Simulation summary

compound	space group	functional	volume of the unit cell (40 atoms) [Å³]	volume per atom [Å³]
NaLaHfTiO6	F-43m	r²SCAN	501.8	12.55